Ca₂P₂Sr in P3̄m1, no. 164, Ca vacancy by HSE → transition level above valence band (+4/+3) 0.27 eV, transition level below conduction band (+4/+3) 2.05 eV, transition level above valence band (+3/+2) 0.34 eV, transition level below conduction band (+3/+2) 1.98 eV, transition level above valence band (+2/-2) 0.68 eV, transition level below conduction band (+2/-2) 1.64 eV
(303̄1) Al₃Th surface in P6₃/mmc, no. 194 by GGA-PBEsol → work function 3.74 eV
Li2(OH)I in Pnma, I vacancy by r²SCAN with HSE06 band edges → transition level above valence band (+1/0) 3.90 eV, transition level below conduction band (+1/0) 1.55 eV, transition level above valence band (0/-1) 5.02 eV, transition level below conduction band (0/-1) 0.43 eV
Ge₂Si₇Sn in Cm, no. 8 by GGA-PBEsol → longitudinal speed of sound in a polycrystal 6.580 km/s, transverse speed of sound in a polycrystal 3.901 km/s, elastic Debye temperature 460.8 K